Within DFT (LDA), cubic Laves phase SrPd$_2$ (space group Fd$\bar{3}$m) is found to have a near-Fermi-level density of states (DOS, window half-width ≈ 0.2 eV) of 0.489 states/eV per atom. Within DFT (r2SCAN), Ba$_2$AgWO$_6$ (space group I4/mmm) is found to have a ρ of 7.55 g/cc, a decomposition energy (negative if stable) of 50 meV atom⁻¹, a cohesion energy of 5.55 eV per atom and a total density of states (TDOS) at E$_F$ of 0.13 per eV per atom. Within DFT (r2SCAN), LiSc$_3$Al$_2$ (space group P4/nmm) is found to have a total magnetic moment per atom of 0.04 μB/atom. InAl2N3 (space group I-4m2) was studied in DFT (PBEsol) (remark: without LO-TO splitting), where its highest optical phonon frequency at Γ equals 716 cm-1. A sheet of Ge$_2$Al$_2$S$_5$ (space group P$\bar{3}$m1) (2-layer slab) was studied in rev-vdW-DF2, where its energy of cleavage equals 0.29 J/m2. Within the RPA on formation and cohesion (on PBEsol's orbitals), Zr$_5$Si$_3$ (space group I4/mcm) (remark: from hcp Zr) is found to have a RPA-calculated E$_{form}$ of -0.82 eV per atom. Measurements on Zr5Si3 (hexagonal, P63/mcm) find a formation enthalpy of -147 kcal/mol. Within PBEsol+SOC, β-tin Si (space group I41/amd) is found to have a near-Fermi-level density of states (DOS, window half-width ≈ 0.2 eV) of 0.353 states/eV per atom and an average Fermi velocity of 12.82 10⁵ m/s. GdTa$_3$H$_8$ (space group Pm$\bar{3}$m) was studied in DFT (r2SCAN), where its ρ equals 11.53 g/cc, its decomposition energy (negative if stable) equals 126 meV atom⁻¹, its cohesion energy equals 4.09 eV per atom and its total density of states (TDOS) at E$_F$ equals 0.38 per eV per atom.